First-principles data

CsRbCr2Br6 (space group P4/mmm) by r2SCAN+rVV10 → unit cell volume 290.7 Å³, number of formula units Z 1
SnC (tin monocarbide) (space group P-4m2, no. 115) by SCAN+rVV10 → unit cell volume (Z = 4) 135.8 Å³
Heusler Co2TiSn (space group Fm-3m, no. 225) by HSE06 → unit cell volume 226.1 Å³, number of formula units Z 4, volume per atom 14.13 Å³
KSrCl3 (potassium strontium chloride) (space group R-3, no. 148) by r2SCAN+rVV10 → unit cell volume (hexagonal axes) 988.2 Å³, number of formula units Z 6
pyrochlore La2Ti2O7 (space group Fd-3m) by PBEsol → unit cell volume (88 atoms) 1118 Å³
In2GaN3 (indium gallium nitride) (space group Cmc21, no. 36) by PET-OMat-S+D3(BJ) (machine-learned potential) → unit cell volume (24 atoms) 340.3 Å³
K4CuP2S8 (space group P-1, no. 2) by PBEsol → unit cell volume (15 atoms) 381.5 Å³, volume per atom 25.43 Å³
S3O8 (space group P1, no. 1) by r2SCAN+rVV10 → unit cell volume 157.1 Å³, number of formula units Z 1, volume per atom 14.28 Å³